Simulation summary

Task: estimate the r²SCAN+rVV10 with HSE06 band edges result for a Br_Cl center in Cl₂NbSe₂ (P1̄, no. 2) (2i, frac. coords. 0.16 0.99 0.78, growth conditions minimizing the defect's E_form) (remark: further charges may be stable).
Answer: formation energy E_f of the defect with charge 0 for a Fermi level at the top of the valence band 0.43 eV

Q: What does r²SCAN with HSE06 band edges give for a Pr_Sr center in O₂SSeSr₂Zn₂ (P3m1, no. 156) (1a position (0, 0, 0), optimal growth conditions for forming this defect)?
A: The formation energy E_f of the defect with charge +1 for a Fermi level at the top of the valence band is -1.71 eV, the formation energy E_f of the defect with charge 0 for a Fermi level at the top of the valence band is 1.35 eV and the formation energy E_f of the defect with charge -1 for a Fermi level at the top of the valence band is 5.19 eV.

Task: estimate the r²SCAN+rVV10 with HSE06 band edges result for Ga vacancy in AgMg2GaTe4 (I-42m) (in the growth that favours it most).
Answer: formation energy E_f of the defect with charge +3 for a Fermi level at the top of the valence band 1.98 eV, formation energy E_f of the defect with charge +2 for a Fermi level at the top of the valence band 1.94 eV, formation energy E_f of the defect with charge 0 for a Fermi level at the top of the valence band 2.23 eV, formation energy E_f of the defect with charge -1 for a Fermi level at the top of the valence band 3.16 eV, formation energy E_f of the defect with charge -2 for a Fermi level at the top of the valence band 4.23 eV and formation energy E_f of the defect with charge -3 for a Fermi level at the top of the valence band 5.97 eV

Task: estimate the r²SCAN with HSE06 band edges result for a V_O center in Ag₂BrNO₃ (Pnma, no. 62) (Wyckoff position 8d at (0.07, 0.04, 0.62), chemical potentials set by the host's decomposition phases) (remark: further charges may be stable; By its imaginary polar vibration the perfect crystal would distort at 0 K, and these numbers are for the undistorted form).
Answer: formation energy E_f of the defect with charge 0 for a Fermi level at the top of the valence band 0.90 eV

Q: What does r²SCAN with HSE06 band edges give for a V_S center in BRbS₃ (P2₁/c, no. 14) (crystallographic site 4e at (0.31, 0.6, 0.35), synthesis conditions most favoring the defect) (remark: further charges may be stable)?
A: The formation energy E_f of the defect with charge 0 for a Fermi level at the top of the valence band is 0.41 eV.

Task: estimate the r²SCAN with HSE06 band edges result for a Ce_Li center in BLi₃N₂ (P2₁/c, no. 14) (crystallographic site 4e at (0.25, 0.52, 0.5), synthesis conditions most favoring the defect) (remark: further charges may be stable).
Answer: formation energy E_f of the defect with charge -3 for a Fermi level at the top of the valence band 17.62 eV

Q: What does r²SCAN with HSE06 band edges give for N on Al's site in InAlN2 (Pna21) (in equilibrium with the phases into which the crystal would decompose)?
A: The formation energy E_f of the defect with charge +2 for a Fermi level at the top of the valence band is 3.85 eV, the formation energy E_f of the defect with charge +1 for a Fermi level at the top of the valence band is 4.80 eV and the formation energy E_f of the defect with charge 0 for a Fermi level at the top of the valence band is 7.36 eV.

Task: estimate the r²SCAN with HSE06 band edges result for Cs vacancy in CsNO2 (P3121) (in equilibrium with the phases into which the crystal would decompose) (remark: further charges may be stable).
Answer: formation energy E_f of the defect with charge 0 for a Fermi level at the top of the valence band 2.33 eV and formation energy E_f of the defect with charge -1 for a Fermi level at the top of the valence band 4.27 eV

Q: What does r²SCAN with HSE06 band edges give for a Cl_S center in NdPS (Pnma, no. 62) (Wyckoff position 4c at (0.48, 0.25, 0.69), growth conditions giving the defect its lowest formation energy)?
A: The formation energy E_f of the defect with charge +1 for a Fermi level at the top of the valence band is -0.72 eV and the formation energy E_f of the defect with charge 0 for a Fermi level at the top of the valence band is 0.02 eV.

Task: estimate the r²SCAN with HSE06 band edges result for interstitial H in AgNb3O8 (Ibam) (in equilibrium with the phases into which the crystal would decompose) (remark: further charges may be stable).
Answer: formation energy E_f of the defect with charge +1 for a Fermi level at the top of the valence band -0.63 eV and formation energy E_f of the defect with charge -1 for a Fermi level at the top of the valence band 5.51 eV

Q: What does r²SCAN+rVV10 with HSE06 band edges give for a Se_Te center in Ga₂InTe₃ (C2/m, no. 12) (4i, frac. coords. 0.47 0 0.68, growth conditions minimizing the defect's E_form)?
A: The formation energy E_f of the defect with charge 0 for a Fermi level at the top of the valence band is 0.11 eV and the formation energy E_f of the defect with charge -1 for a Fermi level at the top of the valence band is 2.01 eV.

Task: estimate the r²SCAN with HSE06 band edges result for interstitial O in Mg2ZnO3 (P-3m1) (in the growth that favours it most).
Answer: formation energy E_f of the defect with charge 0 for a Fermi level at the top of the valence band 3.46 eV, formation energy E_f of the defect with charge -1 for a Fermi level at the top of the valence band 7.64 eV and formation energy E_f of the defect with charge -2 for a Fermi level at the top of the valence band 11.55 eV

Task: estimate the r²SCAN+rVV10 with HSE06 band edges result for a Zr_Bi center in alpha-Bi₂O₅Se (Aem2, no. 39) (defect on 8d at 0.11, 0.09, 0.47, under the growth conditions where it forms most easily) (remark: further charges may be stable).
Answer: formation energy E_f of the defect with charge +1 for a Fermi level at the top of the valence band -1.27 eV and formation energy E_f of the defect with charge -1 for a Fermi level at the top of the valence band 5.75 eV

Task: estimate the r²SCAN with HSE06 band edges result for interstitial H in SrGeO3 (P-1) (in the growth that favours it most) (remark: further charges may be stable).
Answer: formation energy E_f of the defect with charge +1 for a Fermi level at the top of the valence band -2.32 eV and formation energy E_f of the defect with charge -1 for a Fermi level at the top of the valence band 5.64 eV

Q: What does r²SCAN with HSE06 band edges give for an Oᵢ center in AlO₉V₃ (C2/c, no. 15) (under the most favorable growth conditions for the defect)?
A: The formation energy E_f of the defect with charge +2 for a Fermi level at the top of the valence band is 0.50 eV, the formation energy E_f of the defect with charge +1 for a Fermi level at the top of the valence band is 0.51 eV, the formation energy E_f of the defect with charge 0 for a Fermi level at the top of the valence band is 2.32 eV and the formation energy E_f of the defect with charge -2 for a Fermi level at the top of the valence band is 6.84 eV.

Task: estimate the r²SCAN with HSE06 band edges result for Si on B's site in Ba2(BO3)Br (P-3m1) (in the growth that favours it most).
Answer: formation energy E_f of the defect with charge +1 for a Fermi level at the top of the valence band -1.23 eV, formation energy E_f of the defect with charge 0 for a Fermi level at the top of the valence band 1.71 eV and formation energy E_f of the defect with charge -1 for a Fermi level at the top of the valence band 5.39 eV